DFT results

When CsCl-type ZrIr is calculated with revPBE+D3, the unit-cell volume (Z = 1) is 34.54 Å³.